First-principles data

- tetragonal HfZrTiZn intermetallic (P4mm, No. 99): DFT-r2SCAN unscreened plasma energy of free electrons 3.70 eV, least unscreened plasma energy over polarisations 2.76 eV, lowest plasmon 15.82 eV, plasmonic quality −ε1/ε2 at 633 nm 0.46, sunlight absorbed by an opaque piece 40 %, daylight through a 10 nm film 29 %